cesium manganese bromide (CsMnBr3) (P63/mmc, no. 194) (-1% biaxial strain in the (0001) plane) was studied in HISS (remark: not the ground state), where its largest local spin magnetic moment μ_spin equals 4.654 μB. When unstrained CsMnBr3 (CsNiCl3 type, P63/mmc) is measured, the ordered moment is 3.5 μB (for Mn, 4.5 K).
AgNi2AlO4 (I-42m) was studied in PBEsol+SOC, where its largest local spin magnetic moment μ_spin equals 1.494 μB and its largest magnitude of the atomic orbital moment μL equals 0.175 μB.
Within HSE06, NiC2N2SeS (Cm, no. 8) (-1.5% uniaxial strain along [010]) is found to have a largest local spin magnetic moment μ_spin of 1.544 μB.
Within PBEsol+U, CsLiMnTe2 (I-4m2) (-1.6% biaxial strain in the (001) plane) (remark: not the ground state) is found to have a largest local spin magnetic moment μ_spin of 4.526 μB.